DFT results

| formula | symmetry | method | result |
|---|---|---|---|
| Ti$_2$W | I4/mmm | HISS | lowest optical phonon at the zone centre (negative if imaginary) 144.3 cm⁻¹ |
| SbAsS$_3$ | Pnma | r2SCAN+rVV10 | mean electron effective mass 0.40 m_e |